compound, symmetry, method, result
arsenic trioxide (As2O3), "P21, #4", r2SCAN+rVV10, conventional cell volume 317.6 Å³; number of formula units Z 4
BaGe2Mg4, "P42/mnm, #136", r2SCAN, conventional cell volume (14 atoms) 338.9 Å³
MoN4Sc2, "R3m, #160", r2SCAN, "conventional cell volume (hexagonal axes, Z = 3) 222.8 Å³"
Au2Ba2Ge4SbSn, "Amm2, #38", HSE06, conventional cell volume (20 atoms) 497.9 Å³
Lu4OS5, "Cm, #8", MACE-MPA-0+D3(BJ) (machine-learned potential), conventional cell volume 400.1 Å³; number of atoms in the cell 20
BaLiPdZn, "R3m, #160", AM05, "conventional cell volume (hexagonal axes, Z = 3) 283.0 Å³"
Au2BrF, "I41md, #109", PBE+D3(BJ), conventional cell volume 354.6 Å³; number of formula units Z 4
Ag6Al2Mg3, "P-1, #2", r2SCAN, conventional cell volume (11 atoms) 194.9 Å³
magnesium zirconate (MgZrO3), "R3c, #161", r2SCAN, "conventional cell volume (hexagonal axes, 30 atoms) 344.7 Å³; volume per atom 11.49 Å³"
S6ScTb3, "C2, #5", r2SCAN, conventional cell volume 499.2 Å³; number of formula units Z 2
HfMnAu4, P4/mmm, r2SCAN, conventional cell volume 106.1 Å³; number of formula units Z 1
NiRh4, "I4/mmm, #139", PBEsol, conventional cell volume (Z = 2) 129.2 Å³